DFT results

| formula | symmetry | system | functional | remark | result |
|---|---|---|---|---|---|
| Mn4SrO8 | C2/m | - | HSE | - | calculated band gap 2.59 eV |
| GdAg2In | P4/mmm | P4/mmm order with 33% unlike pairs | GGA-PBEsol | - | density of states within about 0.4 eV of the Fermi level 1.125 states/eV per atom; spin polarisation near the Fermi level -47.89 %; largest spin moment on one atom 7.032 μB; energy relative to the Fm-3m order 188.1 meV/atom |
| ZnScSb2 | Cm | - | r²SCAN | - | states at the Fermi level 0.41 per eV per atom |
| PbAl2O4 | Ama2 | (120) surface, ending in half a plane of O over O and Al, from the bulk band edges | HSE | - | surface ionization energy 7.41 eV |
| rhombohedral Ni3Se2 | - | - | r²SCAN | - | highest phonon frequency 282 cm-1; mean phonon frequency 187 cm-1; Debye temperature of the mean phonon frequency 358 K; widest phonon gap 0 cm-1; zero point energy 34.7 meV/atom; isochoric specific heat at 298 K 0.347 J/(g K) |
| a-Si–Y–Ti–O–N (18.3 at.% Si, 15.7 at.% Y, 3.4 at.% Ti, 53.8 at.% O and 8.8 at.% N) | - | - | r²SCAN | a learned potential made the glass | formation energy -3.041 eV/atom |
| RhCrTi2 | P4/mmm | - | r²SCAN | - | site moments (Ti) -0.40 μB; site moments (Cr) 1.71 μB; site moments (Rh) 0.09 μB |
| bixbyite In2O3 | Ia-3 | C on O's site next to Sn on In's site | r²SCAN | - | transition level above valence band (+2/0) 1.51 eV |
| HfSe3 | P2_1/m | temp. 300 K | r²SCAN+rVV10 | - | frequency below which heat is carried (50%) 43 cm-1; frequency below which heat is carried (90%) 95 cm-1 |
| Al5NiRu4 | C2/m | - | vdW-DF-cx | - | density of states within about 0.2 eV of the Fermi level 0.506 states/eV per atom |
| HfGe2O6 | C2/c | V_{O} center, 8f lattice site located at 0.13, 0.49, 0.95 | r²SCAN with HSE06 band edges | - | transition level above valence band (+2/0) 2.88 eV; transition level below conduction band (+2/0) 3.09 eV; transition level above valence band (0/-1) 4.92 eV; transition level below conduction band (0/-1) 1.04 eV; transition level above valence band (-1/-2) 5.00 eV; transition level below conduction band (-1/-2) 0.96 eV |
| ScInSe2 | R-3m | - | r²SCAN+rVV10 shifted to the HSE06 gap | - | refractive index at long wavelengths 3.13; electronic permittivity 9.77; refractive index at 589 nm 3.79; birefringence at long wavelengths 0.265; birefringence at 589 nm 0.582; onset of direct absorption at 1 per μm 1.92 eV |
| RhPdAgO4(011) | Imma | terminated by half a layer of Pd, with Ag beneath | r²SCAN | - | work function 4.51 eV |
| rutile TiO2 | - | interstitial boron diffusion, +3 charge state | CCSD(T) embedded in RPA+ | this method missed its lab check | migration barrier (along [0 0 1]) 0.88 eV |
| Al2CuPN4 | I-42m | - | r²SCAN | - | shear modulus 119 GPa; Young's modulus 303 GPa |
| NiZrAs | P6_3/mmc | - | r²SCAN | - | electrons per atom (filled shells, As 4p) 3.9; band centre from the Fermi level (filled shells, As 4p) -4.73 eV |